| Crystal | Space group | Case | Method | Remark | Enthalpy of formation [eV atom⁻¹] |
|---|---|---|---|---|---|
| Ag2CuF6Ga | P2_1/c | - | r2SCAN | - | -1.85 |
| AsCd2N3 | Cmc2_1 | - | MACE-MPA-0 (machine-learned potential) | - | 0.31 |
| ordered Mg0.5Zn0.25Cd0.25S | Cm | - | HSE06 | doubtful: it includes the strain energy of another functional's geometry | -1.18 |
| CuGdO2 | R-3m | - | SevenNet-l3i5 (machine-learned potential) | - | -2.34 |
| F8Li2VYb | I-4 | - | r²SCAN+U | - | -3.48 |
| CoNi2Ta | Pmmn | - | r2SCAN | - | -0.26 |
| AgAu3Cd10Mg2 | Cm | - | PBEsol | - | -0.15 |
| Ag5Sc | C2/m | - | HSE06 | - | -0.10 |
| Y2In3Si2 | C2/m | - | r2SCAN | - | -0.52 |
| BiIn5 | Cmmm | - | r2SCAN | - | 0.03 |
| NiTi2Zn | P4/mmm | - | r2SCAN | - | -0.29 |
| ordered Cd0.5Hg0.5Se0.25S0.5Te0.25 | Pm | - | PET-MAD-S 1.6 (machine-learned potential) | - | -0.48 |
| As2CdSr2 | Cmc2_1 | - | r²SCAN+rVV10 | - | -1.15 |
| HfZrCuSb3 | P-4m2 | random-alloy phase | r2SCAN | - | -0.46 |
| AlF6Sc | Fm-3m | - | PET-MAD-S 1.6 (machine-learned potential) | - | -4.08 |
| Ca3Ga3O14SbSi2 | P321 | - | HSE06 | - | -2.59 |